crystal  symmetry  functional  DOS at the Fermi level [per eV per atom]
Ni6Pt2Sb  P-1  DFT-r2SCAN  0.99